r2SCANh predicts that Ga3Ir in P42/n, no. 86 has a unit cell volume (32 atoms) of 544.0 Å³ and a volume per atom of 17.00 Å³.

DFT-LDA gives Sr3CuAg2As3 in R32 a unit-cell volume (hexagonal axes) of 617.4 Å³, a number of formula units Z of 3 and a volume per atom of 22.87 Å³.

r²SCAN gives Na2O2 in I-4m2, no. 119 a volume of the conventional unit cell (8 atoms) of 100.3 Å³.

GGA-PBEsol predicts that MnLaSi in P4/nmm, no. 129 has a unit-cell volume of 118.4 Å³ and a number of formula units Z of 2.

GGA-PBEsol predicts that AlLaGe in I41md, no. 109 has a conventional cell volume (12 atoms) of 273.7 Å³ and a volume per atom of 22.80 Å³.

SCAN gives AlPd3 in Pm-3m, no. 221 a unit cell volume of 57.26 Å³ and a number of atoms in the cell of 4.

r²SCAN gives ZrBa4B9N9F12 in C2, no. 5 a unit cell volume (Z = 2) of 910.0 Å³.

GGA-PBE gives Ga6La in Pm-3m, no. 221 a cell volume V of 207.7 Å³ and a number of atoms in the cell of 7.

GGA-PBEsol predicts that rock-salt KBr in Fm-3m has a conventional cell volume (8 atoms) of 281.9 Å³ and a volume per atom of 35.24 Å³.

r2SCANh predicts that NdPt2 in Fd-3m has a unit cell volume (24 atoms) of 463.4 Å³ and a volume per atom of 19.31 Å³.

r²SCAN gives NbHf3O in Pm-3m, no. 221 a cell volume (Z = 1) of 87.40 Å³.

r²SCAN predicts that GaZnLa in Imm2, no. 44 has a volume of the conventional unit cell of 269.9 Å³ and a number of atoms in the cell of 12.